{"formula": "Zn2Sc3Y", "sg": "Pmc2_1, No. 26", "xc": "r2SCAN", "total magnetic moment per atom [μB per atom]": 0.00}
{"formula": "Al2CoIr2", "sg": "I4/mmm, No. 139", "xc": "HSE06", "total magnetic moment per atom [μB per atom]": 0.71}
{"formula": "YRhPdSb", "sg": "P4/nmm", "xc": "r2SCAN", "total magnetic moment per atom [μB per atom]": 0.13}
{"formula": "Fe2SrO6", "sg": "P-31m, No. 162", "xc": "LDA", "remark": "not the ground state", "total magnetic moment per atom [μB per atom]": 0.65}
{"formula": "Cr5S4", "sg": "I4/m, No. 87", "xc": "r2SCAN", "total magnetic moment per atom [μB per atom]": 0.00}
{"formula": "Ti4CdCu3O12", "sg": "Im-3, No. 204", "xc": "r²SCAN+U", "remark": "in its own antiferromagnetic order", "total magnetic moment per atom [μB per atom]": 0.00}
{"formula": "Ta2HfC3", "sg": "C2/m, No. 12", "xc": "r2SCAN", "total magnetic moment per atom [μB per atom]": 0.00}
{"formula": "UTi3Tc4", "sg": "Pmmm", "xc": "r2SCAN", "total magnetic moment per atom [μB per atom]": 0.00}